DFT results

r2SCAN+rVV10 predicts that MgSr2H6 (P-3m1) has a cell volume V of 107.3 Å³ and a number of atoms in the cell of 9. MACE-MPA-0 (machine-learned potential) gives HfSi3O8 (C2) a volume of the conventional unit cell of 424.8 Å³, a number of atoms in the cell of 24 and a volume per atom of 17.70 Å³. DFT-PBEsol gives WCd3N4 (I-42m) a unit cell volume of 242.0 Å³ and a number of atoms in the cell of 16. MEAM (force field) predicts that NiPd (P-6m2) has a unit cell volume of 26.42 Å³ and a number of formula units Z of 1. DFT-r2SCAN gives Ni6AgCo (P2/m) a conventional cell volume (Z = 1) of 91.56 Å³ and a volume per atom of 11.45 Å³. DFT-r2SCAN predicts that L11-ordered CuAu has a unit cell volume (hexagonal axes) of 89.09 Å³, a number of formula units Z of 3 and a volume per atom of 14.85 Å³. HSE06+D3 predicts that C8H6Se2 (P21/c) has a unit cell volume of 406.5 Å³, a number of formula units Z of 2 and a volume per atom of 12.70 Å³. DFT-HSE06 gives InNi3Sc4 (C2/m) a unit-cell volume of 278.2 Å³ and a number of atoms in the cell of 16.